compound & space group & functional & result \\
\hline
RbBaBi & P4/nmm, No. 129 & PET-OMat-S+D3(BJ) (machine-learned potential) & volume of the unit cell (6 atoms) 314.4 Å³ \\
AlPb2NbO6 & Amm2 & MACE-MPA-0 (machine-learned potential) & cell volume 260.0 Å³; number of atoms in the cell 20 \\
Mn2GeO4 & Imma, No. 74 & DFT (r2SCAN) & volume of the conventional unit cell 634.5 Å³; number of formula units Z 8 \\
TiSi & P4/mmm & HSE12+SOC & volume of the unit cell (Z = 1) 28.37 Å³ \\
Al3HfRh8 & P3m1 & r2SCAN+rVV10+SOC & unit cell volume 181.8 Å³; number of formula units Z 1; volume per atom 15.15 Å³ \\
AgAlTe2 & P-4m2, No. 115 & DFT (r2SCAN) & unit cell volume (4 atoms) 122.8 Å³; volume per atom 30.71 Å³ \\
SrAl2TiO6 & P4/mmm, No. 123 & SevenNet-l3i5 (machine-learned potential) & unit cell volume 100.0 Å³; number of atoms in the cell 10 \\
Pd3Pb & Pm-3m, No. 221 & SCAN & unit cell volume 66.84 Å³; number of formula units Z 1 \\